First-principles data

zinc-blende ZnTe
functional: PBEsol
volume of the unit cell: 223.5 Å³
number of atoms in the cell: 8

Sc5YN6 (space group Pmmm)
functional: r2SCAN
volume of the unit cell (Z = 1): 144.3 Å³

Li2MgSb (space group P63/mmc)
functional: PET-MAD-S 1.6 (machine-learned potential)
volume of the unit cell (Z = 2): 173.6 Å³

KGaF3 (space group P-1)
functional: PBEsol
volume of the unit cell (Z = 2): 175.0 Å³

FePdCu2 (space group P4mm)
functional: EAM (force field)
volume of the unit cell: 50.94 Å³
number of formula units Z: 1

SrNi2Pt (space group R-3m)
functional: r2SCAN
volume of the unit cell (hexagonal axes): 233.2 Å³
number of formula units Z: 3
volume per atom: 19.43 Å³

Na2PdAs2 (space group Cmcm)
functional: r2SCAN
volume of the unit cell (Z = 4): 455.8 Å³

BaCoO2 (space group Cmcm)
functional: r2SCAN
volume of the unit cell: 259.1 Å³
number of formula units Z: 4

BaSrNbPbO6 (space group Pmmm)
functional: PBEsol
volume of the unit cell (Z = 1): 151.8 Å³

ScTi2Co3 (space group P4/mmm)
functional: PBEsol
volume of the unit cell (Z = 1): 79.86 Å³

Mg6S5Se (space group P-3m1)
functional: HSE06
volume of the unit cell (12 atoms): 215.8 Å³

HfZrN2 (space group P4/mmm)
functional: PBEsol
volume of the unit cell: 46.24 Å³
number of formula units Z: 1

Mg2HgZnS4 (space group Cm)
functional: HSE06
volume of the unit cell (16 atoms): 363.0 Å³

CuIn6Sb2 (space group P-62m)
functional: PBEsol
volume of the unit cell: 219.6 Å³
number of atoms in the cell: 9

TaNi4Ga3 (space group R-3m)
functional: r2SCAN
volume of the unit cell (hexagonal axes, Z = 3): 301.4 Å³

LaNiBN (space group P4/nmm)
functional: PBE
volume of the unit cell (8 atoms): 104.8 Å³

GaSnBrCl2 (space group P21/m)
functional: r²SCAN+rVV10
volume of the unit cell: 324.7 Å³
number of formula units Z: 2

Cu3ZnGa2 (space group P4/mmm)
functional: MACE-MPA-0 (machine-learned potential)
volume of the unit cell: 82.21 Å³
number of atoms in the cell: 6
volume per atom: 13.70 Å³

LaNi2In (space group Amm2)
functional: r2SCAN
volume of the unit cell (8 atoms): 153.0 Å³

InAl4Sb4P (space group Cm)
functional: PBEsol
volume of the unit cell: 560.9 Å³
number of formula units Z: 2

LaInZnTe3 (space group P21/m)
functional: Hartree-Fock
volume of the unit cell: 543.9 Å³
number of atoms in the cell: 12

Mo4Se7S (space group Cm)
functional: PBE+D3(BJ)
volume of the unit cell: 466.4 Å³
number of formula units Z: 2

Cd3GeI8 (space group R-3m)
functional: r²SCAN+rVV10
volume of the unit cell (hexagonal axes, Z = 3): 1294 Å³

NaCeS2 (space group R-3m)
functional: HSE06
volume of the unit cell (hexagonal axes, Z = 3): 299.0 Å³
volume per atom: 24.91 Å³

W3Re (space group P2/m)
functional: PW91
volume of the unit cell (4 atoms): 63.63 Å³

TlSbTeO6 (space group P312)
functional: r2SCAN
volume of the unit cell: 150.5 Å³
number of formula units Z: 1

WSTe (space group C2/m)
functional: r²SCAN+rVV10
volume of the unit cell (12 atoms): 262.6 Å³

MgCu2-type YFe2
functional: r²SCAN0
volume of the unit cell (Z = 8): 431.8 Å³

CaLaCr3O7 (space group P21)
functional: PBE+U
volume of the unit cell (24 atoms): 314.9 Å³

lithium metagallate (space group P4/mmm)
functional: MACE-MPA-0 (machine-learned potential)
volume of the unit cell (4 atoms): 34.68 Å³

CsGeO6I (space group P312)
functional: HSE06
volume of the unit cell: 151.4 Å³
number of atoms in the cell: 9
volume per atom: 16.83 Å³

Pt4Ge (space group P-1)
functional: r2SCAN
volume of the unit cell: 154.3 Å³
number of atoms in the cell: 10